We ran r²SCAN on Sc4OsPt3 (space group P4/mmm, #123) and found that its formation energy is -1.12 eV per atom.